When EuBi₂O₄Br [P4/mmm] is calculated with r²SCAN, the effective hole mass parallel to the ab plane is 4.4 m_0 and the hole effective mass along the c axis is 12 m_0.
When Na3NdTm2Te6 [C2/m] is calculated with r2SCAN+rVV10, the hole effective mass along the a axis is 0.38 m_0, the mh* along b is 0.38 m_0 and the hole effective mass perpendicular to the ab plane is 2.4 m_0.
We ran r2SCAN+rVV10 on Tl2PbSiO4 [Pmn21] and found that its hole effective mass along the a axis is 1.0 m_0, its hole effective mass along the c axis is 1.1 m_0 and its mh* along b is 2.3 m_0.
We ran r2SCAN+rVV10 on CsTlHg2Se4 [I222] and found that its mh* along b is 1.4 m_0, its hole effective mass along the a axis is 1.6 m_0 and its hole effective mass along the c axis is 8.1 m_0.